DFT results

Compound, Space group, Functional, Magnetic moment per atom [Bohr magnetons per atom]
CoFe₈Zr₃, #160, r²SCAN, 1.48